We ran r2SCAN meta-GGA on orthorhombic Ta5GaAlSn (Fmmm, #69) and found that its electrons per atom (filled shells, Al 3p) is 2.4, its band centre from the Fermi level (filled shells, Al 3p) is -3.36 eV, its electrons per atom (filled shells, Sn 5s) is 1.2, its band centre from the Fermi level (filled shells, Sn 5s) is -8.67 eV, its electrons per atom (filled shells, Sn 5p) is 2.9 and its band centre from the Fermi level (filled shells, Sn 5p) is -3.67 eV. We ran r2SCAN meta-GGA on orthorhombic CuPtAsSe2 (Cmc21, #36) and found that its electrons per atom (filled shells, Cu 3d) is 9.7, its band centre from the Fermi level (filled shells, Cu 3d) is -2.54 eV, its electrons per atom (filled shells, Pt 5d) is 8.6, its band centre from the Fermi level (filled shells, Pt 5d) is -4.55 eV, its electrons per atom (filled shells, As 4s) is 1.7 and its band centre from the Fermi level (filled shells, As 4s) is -11.85 eV. When ScNiRhPd (Pmmm) is calculated with r2SCAN meta-GGA, the electrons per atom (filled shells, Sc 3d) is 1.9, the band centre from the Fermi level (filled shells, Sc 3d) is -2.56 eV, the electrons per atom (filled shells, Ni 3d) is 8.8, the band centre from the Fermi level (filled shells, Ni 3d) is -1.72 eV, the electrons per atom (filled shells, Rh 4d) is 8.4 and the band centre from the Fermi level (filled shells, Rh 4d) is -2.30 eV. When orthorhombic Y3Ag3Zn8 (Immm, #71) is calculated with r2SCAN meta-GGA, the electrons per atom (filled shells, Y 4d) is 2.7, the band centre from the Fermi level (filled shells, Y 4d) is -2.10 eV, the electrons per atom (filled shells, Ag 4d) is 9.8, the band centre from the Fermi level (filled shells, Ag 4d) is -5.12 eV, the electrons per atom (filled shells, Zn 3d) is 10 and the band centre from the Fermi level (filled shells, Zn 3d) is -7.48 eV. We ran r2SCAN meta-GGA on tetragonal RhPt7Bi2Sb2 (I4/mmm, #139) and found that its electrons per atom (filled shells, Bi 6p) is 3.0, its band centre from the Fermi level (filled shells, Bi 6p) is -3.57 eV, its electrons per atom (filled shells, Sb 5s) is 1.7, its band centre from the Fermi level (filled shells, Sb 5s) is -10.04 eV, its electrons per atom (filled shells, Sb 5p) is 3.1 and its band centre from the Fermi level (filled shells, Sb 5p) is -4.18 eV. We ran r2SCAN meta-GGA on monoclinic ScNbO4 (C2/m, #12) and found that its electrons per atom (filled shells, Sc 3d) is 1.1, its band centre from the valence band top (filled shells, Sc 3d) is -2.37 eV, its electrons per atom (filled shells, Nb 4d) is 2.5, its band centre from the valence band top (filled shells, Nb 4d) is -3.18 eV, its electrons per atom (filled shells, O 2p) is 4.9 and its band centre from the valence band top (filled shells, O 2p) is -1.86 eV. We ran r2SCAN meta-GGA on monoclinic Ti6VS12 (C2/m, #12) and found that its electrons per atom (filled shells, Ti 3d) is 2.7, its band centre from the Fermi level (filled shells, Ti 3d) is -3.42 eV, its electrons per atom (filled shells, V 3d) is 3.8, its band centre from the Fermi level (filled shells, V 3d) is -1.88 eV, its electrons per atom (filled shells, S 3p) is 4.6 and its band centre from the Fermi level (filled shells, S 3p) is -3.58 eV. We ran r2SCAN meta-GGA on orthorhombic CaInF5 (Immm, #71) and found that its electrons per atom (filled shells, In 5s) is 0.4, its band centre from the valence band top (filled shells, In 5s) is -4.08 eV, its electrons per atom (filled shells, In 5p) is 0.5, its band centre from the valence band top (filled shells, In 5p) is -2.20 eV, its electrons per atom (filled shells, F 2p) is 5.7 and its band centre from the valence band top (filled shells, F 2p) is -1.10 eV.